{"compound": "rock salt zirconium monocarbide", "space_group": "No. 225", "system": "+0.75% biaxial strain parallel to (001)", "method": "rev-vdW-DF2", "electronic DOS in a window of about ±0.2 eV centered on the Fermi energy [states/eV per atom]": 0.153, "Fermi-surface average of v_F [10⁵ m/s]": 5.577, "strain energy per atom [meV atom⁻¹]": 2.403, "average in-plane stress (σ_xx + σ_yy)/2 (tensile > 0) [GPa]": 3.932}
{"compound": "Cu2P2SeS", "space_group": "P21", "method": "DFT (r2SCAN)", "mass density [g/cc]": 4.57, "ΔE vs. competing phases [meV atom⁻¹]": 42, "cohesive energy [eV per atom]": 3.54}
{"compound": "orthorhombic SnO (stannous oxide)", "space_group": "No. 31", "system": "2D slab, 3-layer-thick film", "method": "PBE+D3(BJ)", "energy of cleavage [J/m2]": 0.4}
{"compound": "orthorhombic Li2SiS3", "space_group": "No. 36", "method": "hybrid DFT (HSE06)", "calculated direct gap E_g^dir [eV]": 4.36, "mass density [g/cc]": 1.96, "ΔE vs. competing phases [meV atom⁻¹]": 3, "lab value": "density = 1.97 g/cm³ (equilibrium orthorhombic, calculated from lattice parameters)"}
{"compound": "TlAgMn2Te4", "space_group": "I-4", "method": "r2SCAN+rVV10", "mass density [g/cc]": 5.96, "cohesive energy [eV per atom]": 3.13}
{"compound": "tetragonal Sr2MnFeO5", "space_group": "No. 107", "method": "DFT (r2SCAN)", "enthalpy of formation [eV per atom]": -2.4}
{"compound": "AlB2-type HfB2", "space_group": "P6/mmm", "method": "PET-OMAD-S (machine-learned potential)", "G_H [GPa]": 207.8, "VRH Young's modulus [GPa]": 477.1, "C11 [GPa]": 538.1, "C12 [GPa]": 47.72, "C13 [GPa]": 127.0, "C33 [GPa]": 364.3, "lab value": "shear modulus = 228 GPa, Young's modulus = 500 GPa (AlB2 type)"}
{"compound": "B2 TiRu", "system": "+2% biaxial strain parallel to (110)", "method": "DFT (PBEsol)", "remark": "without LO-TO splitting", "highest Γ-point phonon frequency [cm⁻¹]": 227}
{"compound": "BaTi2SnO6", "space_group": "R3m", "method": "r2SCAN+rVV10", "highest hole effective mass in any crystal direction [m₀]": 1.30, "vertical energy spacing from the valence band edge to the next band below [eV]": 1.29, "smallest vertical gap to the next band up among states near the conduction band edge [eV]": 0.00, "smallest energy separation to the next band among states near the valence band maximum [eV]": 1.19, "average effective mass of the heavier carrier [m₀]": 2.23, "average effective mass m* of the heavier charge carrier relative to that of the lighter one": 2.09}
{"compound": "trigonal Li2Ni3Si", "space_group": "No. 164", "method": "DFT (PBE)", "enthalpy of formation [eV per atom]": -0.3}
{"compound": "trigonal Tl2BaTe2", "space_group": "No. 164", "method": "r2SCAN+rVV10", "net magnetization [μ_B/atom]": 0.0}
{"compound": "LiFeO2", "space_group": "Fd-3m", "method": "r2SCAN+U", "enthalpy of formation [eV per atom]": -1.9, "lab value": "LiFeO2 (cubic, Fm-3m): formation enthalpy = -769 kJ/mol (298 K)"}
{"compound": "tetragonal La2FeOsN5", "space_group": "No. 123", "method": "DFT (r2SCAN)", "mass density [g/cc]": 8.59, "cohesive energy [eV per atom]": 5.66, "density of states at the Fermi energy [per eV per atom]": 0.33}
{"compound": "tetragonal ordered Sc0.5In0.5N", "space_group": "No. 122", "method": "DFT (PBEsol)", "lowest zone-center optical phonon frequency (negative if imaginary) [cm⁻¹]": 131.8, "mean electronic dielectric constant ε_∞": 6.778, "isotropic average of the lattice thermal conductivity tensor at 300 K [W m⁻¹ K⁻¹]": 32.10, "lattice thermal conductivity perpendicular to the c axis at 300 K [W m⁻¹ K⁻¹]": 31.12, "orientation-averaged phonon thermal conductivity at 300 K for isotopically pure material [W m⁻¹ K⁻¹]": 32.21, "n_∞ (orientational average)": 2.603}
{"compound": "rhombohedral LuOF (lutetium oxyfluoride)", "space_group": "No. 166", "method": "r2SCAN+D4", "volume per atom [Å^3/atom]": 14}
{"compound": "cubic boron arsenide", "system": "external pressure of 4 GPa", "method": "PBE0", "calculated energy gap [eV]": 2.5, "lab value": "BAs (cubic, F-43m) at ambient pressure: band gap = 1.81 eV"}